Calculated properties

| Crystal | Symmetry | Method | Cell volume [Å³] | Number of formula units Z | Volume per atom [Å³] |
|---|---|---|---|---|---|
| MoFe3Au3ZnSn | Immm | DFT-r2SCAN | 1153 | 8 | 16.02 |
| Sr2HfZrO6 | I4/m, No. 87 | PBE+U | 282.4 | 2 | 14.12 |